DFT results

compound	symmetry	case	functional	remark	result
BeZnTe2	-	thin (010)-oriented layer, ~8 Å slab cut parallel to the {11-20} planes of the hexagonal parent structure	r2SCAN	-	ionisation energy 5.7 eV
monoclinic ordered AgGaTe0.5Se1.5 (001)	No. 5	Se-terminated, with Ga beneath, from the bulk band edges	r²SCAN+rVV10	-	surface ionisation energy 5.6 eV
orthorhombic Na2NiTiO4 (010)	No. 57	-	r²SCAN+U	-	surface ionisation energy 4.0 eV
Ag2InGaS4	I-4	(101) surface, ending in Ag over S and Ag, from the bulk band edges	HSE06	-	surface ionisation energy 6.2 eV
Ca3V2O8	C2/m	(001) surface, ending in Ca over 3 O, from the bulk band edges	HSE06	-	surface ionisation energy 5.2 eV
Cu2ZnSiTeS3	Cm	(110) surface, ending in half a plane of Zn over Te, from the bulk band edges	HSE06	-	surface ionisation energy 4.8 eV
Cs2Se2O7	P21	(001) surface	r2SCAN	-	surface ionisation energy 6.8 eV
Ni3O4	Cmmm	(201) surface	r²SCAN+U	-	surface ionisation energy 5.9 eV
monoclinic Mg2Nb2O7 (110)	No. 12	d_slab = 10.4 Å	HSEsol	-	surface ionisation energy 8.3 eV
Hf2TiS5Se	Cm	sheet, 3 layers	r²SCAN+D3(BJ)	-	surface ionisation energy 6.3 eV
hexagonal Ge2Sb2Te5 (0001)	No. 164	-	r²SCAN+D4	-	surface ionisation energy 5.1 eV
ordered In0.75Ga0.25Se0.75S0.25	-	neutral Se_S in a sheet, supercell size: 32 atoms	HSE06	doubtful	ionisation energy 6.5 eV
monoclinic Bi2MgS4 (31-2)	No. 12	S-terminated, with Bi beneath, from the bulk band edges	HSE06	-	surface ionisation energy 5.6 eV
β-NaCaAlF6 (10-10)	-	F-terminated, with F, F and Ca beneath, from the bulk band edges	HSE06	-	surface ionisation energy 11.0 eV
SbOF3	P-1	(010) surface, ending in 2 F over Sb, from the bulk band edges	r²SCAN+rVV10	-	surface ionisation energy 10.0 eV
hexagonal Cs6K3AlSb4 (10-12)	No. 194	-	r²SCAN+rVV10	-	surface ionisation energy 2.2 eV
h-BN (0001)	-	-	r²SCAN+rVV10	-	surface ionisation energy 6.1 eV
weberite-type Gd3NbO7 (110)	No. 20	O-terminated, with 2 O beneath, from the bulk band edges	r2SCAN	-	surface ionisation energy 6.2 eV
SnVO4	Cmmm	(110) surface, ending in O over V, from the bulk band edges	HSE06	-	surface ionisation energy 8.0 eV
Rb2AgTaS4	Fddd	(010) surface, 13.5 Å film	HSEsol	-	surface ionisation energy 5.5 eV
AlB2P2As	-	(100) film, about 9 Å thick (on the ordered crystal's own axes)	HISS	-	ionisation energy 5.1 eV
orthorhombic BiInO3 (001)	No. 62	d_slab = 8.4 Å	r2SCAN	-	surface ionisation energy 5.5 eV
triclinic Ag3Hf2F14 (110)	No. 2	F-terminated, with Ag beneath, from the bulk band edges	r2SCAN	-	surface ionisation energy 8.3 eV
orthorhombic Sr2Al6O11 (001)	No. 58	terminated by AlO2 (out of AlO4), with Sr4Al2O6 beneath, from the bulk band edges	HSE06	-	surface ionisation energy 6.7 eV
monoclinic Gd11Y5O24 (21-1)	No. 5	terminated by 3 O, with 3 O, 3 O, 3 O and 6 Gd beneath, from the bulk band edges	r2SCAN	-	surface ionisation energy 5.9 eV
monoclinic ordered GeSe0.75Te0.25	No. 11	two-dimensional (2D) nanosheet, N = 2 layers	mBEEF	-	surface ionisation energy 5.0 eV
monoclinic Na2CN2 (100)	No. 12	d_slab = 7.1 Å	PBEsol	-	surface ionisation energy 4.0 eV
tetragonal In2SnTe (101)	No. 122	terminated by a half-occupied layer of In, with Sn beneath, from the bulk band edges	r²SCAN+rVV10	-	surface ionisation energy 4.4 eV
Sr3Al2F12	Ia-3d	(100) surface	r2SCAN	-	surface ionisation energy 8.1 eV
Na2CrF4	P21/c	(010) surface, 18.7 Å film	HSE06	-	surface ionisation energy 4.3 eV
monoclinic SrCaYRuO6 (010)	No. 7	O-terminated, with O and Ca beneath, from the bulk band edges	HSE06	-	surface ionisation energy 6.8 eV
Sb2SeS2	-	two-dimensional (2D) nanosheet, biaxial in-plane strain ε = +1.5%	PBEsol+D3(BJ)	-	ionisation energy 5.3 eV